Computed values

Y2NiPtGa4 (Amm2); r2SCAN; ħω_p (intraband, unscreened): 3.99 eV; minimum principal-axis bare plasma energy ħω_p,min: 3.14 eV; lowest plasmon excitation energy: 14.23 eV; plasmonic quality factor −ε1/ε2 at 633 nm: 0.04; solar absorptance of an opaque sample: 45 %; luminous transmittance T_lum for a 10 nm thin film: 24 %
beta-Zn2V2O7 (C2/m), -4.5% biaxial strain in the (001) plane; HSE06; computed direct gap Eg,dir: 3.942 eV; harmonic average of the effective mass of holes over crystal directions: 2.343 m₀
RhNi3 (Pm-3m); PBEsol+SOC; density of states within about 0.2 eV of the Fermi energy: 1.740 states/eV per atom; maximum local spin moment: 0.629 Bohr magnetons; max. abs. orbital moment on a single atom: 0.048 Bohr magnetons
ordered ZnGe0.5Si0.5As2 (I-4); r²SCAN + SOC (remark: The undoped crystal's own electrons and holes change the coefficient by 10 μV/K or more up to 10¹⁸ per cm³ at 900 K, and the second set's often at heavier doping and lower temperature too. Those values hang on the gap, and on giving electrons and holes the same relaxation time. r2SCAN usually makes a gap too narrow. HSE06 gives these bands a gap of 1.34 eV); ratio of electrical conductivity to relaxation time at 600 K without doping: 0.00054 ×10¹⁸ per Ω m s; ratio of electrical conductivity to relaxation time at 900 K without doping: 0.023 ×10¹⁸ per Ω m s
C8H7ClN2 (C2/c); r²SCAN+rVV10; mean Bader charge on carbon atoms: 0.30 e; mean Bader charge on hydrogen atoms: 0.08 e; mean Bader charge on nitrogen atoms: -1.35 e; mean Bader charge on chlorine atoms: -0.27 e
Cu2HfBr6 (R-3); r²SCAN+rVV10; electron effective mass: 0.95 m₀
Sc2Ag3In3 (Pmmm); r2SCAN; ħω_p (intraband, unscreened): 5.03 eV; minimum principal-axis bare plasma energy ħω_p,min: 4.42 eV; lowest plasmon excitation energy: 11.42 eV; plasmonic quality factor −ε1/ε2 at 633 nm: 0.31; solar absorptance of an opaque sample: 36 %; luminous transmittance T_lum for a 10 nm thin film: 36 %
HfMnAs2 (P-3m1); HSE06; computed band-gap energy: 0.00 eV
LiNbIrAl (F-43m); r2SCAN; cell parameter a: 6.138 angstrom; mass per unit volume: 9.164 g/cm3; mean nearest-neighbor separation: 2.658 angstrom
BaMgGa3 (I-4m2), (100) surface, 6.8 Å thick; HISS; computed band-gap energy: 0.00 eV
BaLaCuSe4 (I4mm); PBEsol; cell volume per atom: 24.3 Å³ per atom
α-strontium manganite (P6_3/mmc); r²SCAN+U; modulus of rigidity (G): 82 GPa; Young's modulus (Y): 205 GPa